DFT results

monoclinic Y2Cu2P3 (C2/m) by r2SCAN meta-GGA => solar-weighted absorptance of an optically thick sample 56 %, T_lum (film thickness 10 nm) 27 %, bandwidth of hyperbolic dispersion 0.00 eV, mean imaginary part of the interband dielectric function from 800 to 2500 nm 13
ZrRh3B (Pm-3m) by r2SCAN meta-GGA => solar-weighted absorptance of an optically thick sample 46 %, T_lum (film thickness 10 nm) 24 %, mean imaginary part of the interband dielectric function from 800 to 2500 nm 27